DFT results

## monoclinic Ta₂O₅ (tantalum oxide) [C2/m]
r2SCAN+rVV10 results
spontaneous polarisation: 0.0 μC/cm²